DFT results

[rev-vdW-DF2] Hf₂AlGe₄ (hafnium aluminum germanide) (P4̄m2), Zr_Hf, 1 in 8: electronic density of states near the Fermi level (within about 0.4 eV) = 0.271 states/eV per atom
[DFT (r2SCAN)] LaYCuSi₃ (lanthanum yttrium copper silicide) (Fmmm): occupation n_5d per La atom = 2.4, normalized first moment of the occupied La 5d projected density of states about E_F = -2.60 eV, occupation n_4f per La atom = 0.2, normalized first moment of the occupied La 4f projected density of states about E_F = -2.15 eV, occupation n_4d per Y atom = 2.1, normalized first moment of the occupied Y 4d projected density of states about E_F = -2.29 eV